DFT results

With r2SCAN with HSE06 band edges, we obtain for As on Al's site in chalcopyrite GaAlAs2 (space group I-42d) (in the growth that favours it most) (remark: further charges may be stable) a formation energy in the +2 charge state with the Fermi level at the valence band maximum of 0.07 eV, a formation energy in the +1 charge state with the Fermi level at the valence band maximum of 0.54 eV, a formation energy in the 0 charge state with the Fermi level at the valence band maximum of 1.46 eV, a formation energy in the -1 charge state with the Fermi level at the valence band maximum of 3.48 eV and a formation energy in the -2 charge state with the Fermi level at the valence band maximum of 5.49 eV. Calculations on nickel at the gallium position in Ga₂GeTe (space group I-42d) (in the growth that favours it most) with r2SCAN+rVV10 with HSE06 band edges yield a formation energy in the 0 charge state with the Fermi level at the valence band maximum of 2.51 eV, a formation energy in the -1 charge state with the Fermi level at the valence band maximum of 2.71 eV, a formation energy in the -2 charge state with the Fermi level at the valence band maximum of 3.51 eV and a formation energy in the -3 charge state with the Fermi level at the valence band maximum of 4.82 eV. Calculations on arsenic at the sulfur position in LiAg₂PS₄ (space group I-42m) (in the growth that favours it most) with r2SCAN with HSE06 band edges yield a formation energy in the 0 charge state with the Fermi level at the valence band maximum of 1.50 eV and a formation energy in the -1 charge state with the Fermi level at the valence band maximum of 3.00 eV. With r2SCAN with HSE06 band edges, we obtain for C on Ge's site in half-Heusler TiPtGe (space group F-43m) (in the growth that favours it most) (remark: further charges may be stable) a formation energy in the +1 charge state with the Fermi level at the valence band maximum of 4.49 eV, a formation energy in the 0 charge state with the Fermi level at the valence band maximum of 4.44 eV, a formation energy in the -2 charge state with the Fermi level at the valence band maximum of 7.13 eV, a formation energy in the -3 charge state with the Fermi level at the valence band maximum of 8.14 eV and a formation energy in the -4 charge state with the Fermi level at the valence band maximum of 9.35 eV.